DFT results

Calculations on 2H-WS2 (carriers: both) with a thermal average over PBEsol's bands (fitted to HSE06's) yield a m*h,cond (HSE06 bands) of 0.639 m_0.
Calculations on Mg2Al2Te2Se3 in P-3m1 with a thermal average over PBEsol's bands (fitted to HSE06's, with spin-orbit coupling) yield a m*h,cond (HSE06 bands) of 0.997 m_0.